First-principles data

## bcc iron
DFT-r2SCAN results
cell volume: 23.48 Å³
number of atoms in the cell: 2

## Zr<sub>3</sub>TaSn<sub>2</sub> in P-3m1
PET-OMAD-S (machine-learned potential) results
unit-cell volume: 123.6 Å³
number of atoms in the cell: 6

## EuFe<sub>2</sub>PAs in I4mm
DFT-PBE results
unit-cell volume: 161.1 Å³
number of formula units Z: 2
volume per atom: 16.11 Å³

## Cu2GaN2I in I-4m2
DFT-PBE results
unit cell volume (12 atoms): 170.1 Å³

## Ba2CaRuO6 in I4/m
DFT-r2SCAN results
remark: not the ground state
cell volume V (Z = 2): 291.6 Å³

## Zr<sub>2</sub>NiAs<sub>4</sub> in P-4m2
DFT-r2SCAN results
cell volume (7 atoms): 125.6 Å³

## m-zirconia
PET-MAD-S 1.6 (machine-learned potential) results
volume of the unit cell: 141.7 Å³
number of formula units Z: 4

## Ba5Sr2Zn in Pbam
DFT-r2SCAN results
unit cell volume: 885.3 Å³
number of atoms in the cell: 16

## CuAgPtNiAl<sub>4</sub> in Pmmm
DFT-HSE06 results
unit cell volume (Z = 1): 110.1 Å³

## Gd<sub>2</sub>AuSi<sub>3</sub> in Fmmm
PBE+U results
volume of the conventional unit cell: 981.1 Å³
number of atoms in the cell: 48

## BiScTe3 in P2/m
rev-vdW-DF2 results
unit cell volume (Z = 2): 324.3 Å³

## Ca5Al2Si3O14 in C2/c
DFT-r2SCAN results
unit cell volume (96 atoms): 1000 Å³

## AlVC2 in R-3m
PW91 results
cell volume V (hexagonal axes): 112.5 Å³
number of atoms in the cell: 12

## LiNbOsSn in F-43m
MS0 results
volume of the unit cell: 248.9 Å³
number of formula units Z: 4
volume per atom: 15.55 Å³

## Mo2N in P-31m
DFT-r2SCAN results
unit-cell volume (Z = 3): 109.7 Å³
volume per atom: 12.19 Å³

## CsCuZrSe3 in Cmcm
DFT-r2SCAN results
conventional cell volume: 649.2 Å³
number of atoms in the cell: 24

## YSn<sub>4</sub>Ta<sub>3</sub>O<sub>13</sub> in P1
DFT-r2SCAN results
volume of the unit cell (Z = 1): 314.2 Å³

## Cu2TlAlS3Se in P1
DFT-HSE06 results
cell volume V (8 atoms): 170.0 Å³
volume per atom: 21.25 Å³

## BaMnRhP2 in F222
PET-OMat-S (machine-learned potential) results
unit cell volume: 392.0 Å³
number of atoms in the cell: 20

## La<sub>3</sub>Ge<sub>3</sub>Br<sub>2</sub> in C2/m
DFT-PBE results
unit cell volume: 891.5 Å³
number of atoms in the cell: 32

## Sr<sub>2</sub>ScNbO<sub>6</sub> in Fm-3m
DFT-PBEsol results
unit cell volume: 523.4 Å³
number of formula units Z: 4
volume per atom: 13.08 Å³

## perovskite SrPdH<sub>3</sub>
DFT-PBEsol results
cell volume V (Z = 1): 54.55 Å³
volume per atom: 10.91 Å³

## ScSeCl in F-43m
vdW-DF-C09 results
unit cell volume: 263.6 Å³
number of formula units Z: 4

## ScSeF in Cmcm
DFT-PBEsol results
unit-cell volume (Z = 4): 213.8 Å³

## TaNiGe<sub>2</sub> in I4/mmm
DFT-PBEsol results
cell volume V: 116.5 Å³
number of formula units Z: 2

## SrPdZnAsSb in P4/nmm
MS-B86bl results
unit cell volume: 224.4 Å³
number of formula units Z: 2

## Ta<sub>2</sub>Nb<sub>4</sub>HgSn in Pm
SevenNet-l3i5 (machine-learned potential) results
volume of the conventional unit cell: 151.3 Å³
number of formula units Z: 1
volume per atom: 18.91 Å³

## Ag<sub>3</sub>Ga<sub>2</sub>Te<sub>5</sub> in Imm2
DFT-r2SCAN results
volume of the unit cell (20 atoms): 614.0 Å³

## NaGa<sub>2</sub>PaCl<sub>8</sub> in P2/m
r²SCAN+rVV10 results
unit cell volume: 361.2 Å³
number of formula units Z: 1
volume per atom: 30.10 Å³

## Sn<sub>3</sub>TeS<sub>3</sub>Se<sub>2</sub> in P3m1
r²SCAN+rVV10+SOC results
unit-cell volume: 230.8 Å³
number of formula units Z: 1

## Co8Pt16BP3 in Pmm2
DFT-r2SCAN results
conventional cell volume (Z = 1): 398.4 Å³
volume per atom: 14.23 Å³

## TiGe in P6<sub>3</sub>/mmc
optB88-vdW results
volume of the unit cell: 86.01 Å³
number of formula units Z: 2